Calculated properties

Crystal, Space group, Theory, Phonon-limited resistivity at 300 K along the best direction [μΩ cm], Ratio of the highest to the lowest resistivity by direction, Phonon-limited resistivity at 77 K by Ziman's formula [μΩ cm], Rise of the phonon-limited resistivity with temperature at 300 K [% per K], Drude lifetime of the electrons at 300 K [fs], Plasma energy in PBEsol [eV]
Ba5 Nb2 O9, "I4/mmm, No. 139", DFT (PBEsol), 16.48, 319.40, 2.41, 0.439, 24.3, 2.86